DFT results

Within DFT-r2SCAN, cubic NaYRuH6 (F-43m) is found to have a unit cell volume (Z = 4) of 342.0 Å³ and a volume per atom of 9.500 Å³.
rhombohedral Cd2Zn5O7 (R3m) was studied in MACE-MPA-0 (machine-learned potential), where its unit cell volume (hexagonal axes, 42 atoms) equals 571.8 Å³.
Within DFT-HSE06, monoclinic Na2AsS3 (P2_1/c) is found to have a unit cell volume (Z = 8) of 1261 Å³ and a volume per atom of 26.28 Å³.
monoclinic Sr2SnTe3 (C2/m) was studied in MACE-MPA-0 (machine-learned potential), where its unit cell volume equals 438.4 Å³ and its number of atoms in the cell equals 12.
Within DFT-r2SCAN, rhombohedral V4W (R-3m) is found to have a unit cell volume (hexagonal axes, 15 atoms) of 207.4 Å³.
KEuSi2O6 (P4/mmm) was studied in DFT-r2SCAN, where its unit cell volume (10 atoms) equals 95.40 Å³.
Within vdW-DF, Ba2SrAg3O6 (C2/m) is found to have a unit cell volume of 417.7 Å³ and a number of atoms in the cell of 24.
Within PET-OMat-S+D3(BJ) (machine-learned potential), triclinic Hg2Zn5Cd3S2Te8 (P1) is found to have a unit cell volume of 583.8 Å³, a number of formula units Z of 1 and a volume per atom of 29.19 Å³.
Within DFT-HSE06, cubic Hf3ZrMn4Rh4Ge4 (P-43m) is found to have a unit cell volume of 231.3 Å³ and a number of formula units Z of 1.
Within r2SCAN+rVV10, orthorhombic Mg3In3Bi (Cmmm) is found to have a unit cell volume (28 atoms) of 685.4 Å³.
Within DFT-PBEsol, NaBiSn2O6 (P4/mmm) is found to have a unit cell volume (Z = 1) of 131.4 Å³.
Within PET-MAD-S 1.6 (machine-learned potential), triclinic Mg4SeSTe2 (P1) is found to have a unit cell volume (16 atoms) of 460.0 Å³ and a volume per atom of 28.75 Å³.
orthorhombic Ta5Mo (Cmmm) was studied in DFT-r2SCAN, where its unit cell volume equals 211.0 Å³ and its number of formula units Z equals 2.
monoclinic HfSnO4 (P2/c) was studied in DFT-r2SCAN, where its unit cell volume equals 165.4 Å³ and its number of atoms in the cell equals 12.
Within rVV10, rhombohedral WSSe (R3m) is found to have a unit cell volume (hexagonal axes) of 359.0 Å³ and a number of atoms in the cell of 18.
orthorhombic Cd2GeSe4 (Fmm2) was studied in DFT-r2SCAN, where its unit cell volume equals 805.8 Å³, its number of atoms in the cell equals 28 and its volume per atom equals 28.78 Å³.